compound & symmetry & functional & result \\
\hline
SrCaSnZrO6 & F-43m, no. 216 & r2SCAN & volume of the conventional unit cell (Z = 4) 546.3 Å³ \\
Zn2Si5P4H4 & I-42d, no. 122 & r2SCANh & unit cell volume (60 atoms) 973.8 Å³; volume per atom 16.23 Å³ \\
PrSbTe & P4/nmm, no. 129 & r2SCAN+rVV10 & volume of the unit cell 181.4 Å³; number of atoms in the cell 6 \\
Ta5CrC6 & Cmmm, no. 65 & WC & unit cell volume 257.6 Å³; number of formula units Z 2 \\